When FrYTe2 (space group P63/mmc) is calculated with PBEsol, the hole mass (harmonic mean over directions) is 0.404 m_e.
When SrPb2V2O8 (space group R-3m) is calculated with PBEsol, the hole mass (harmonic mean over directions) is 1.050 m_e.
When NdOI (space group P4/nmm) is calculated with HSE06+D3(BJ), the hole mass (harmonic mean over directions) is 0.656 m_e and the largest spin moment on one atom is 2.898 μB.
When RbTlTe (space group R3m) is calculated with vdW-DF-C09, the hole mass (harmonic mean over directions) is 0.688 m_e.